Calculated properties

* AgAl$_{2}$S$_{3}$Br [Cm]: PET-OMAD-S (machine-learned potential) elastic Debye temperature 250.8 K